Simulation summary

monoclinic BaLaBS4 [No. 11]
functional: r²SCAN
energy above the convex hull: 0.0 meV atom⁻¹
energy of cohesion: 5.27 eV atom⁻¹
mass per unit volume: 4.24 g/cm^3

rhombohedral Ni3Fe2Ti(PO4)6 [No. 146]
functional: r2SCAN+U
energy above the convex hull: 110 meV atom⁻¹
mass per unit volume: 3.54 g/cm^3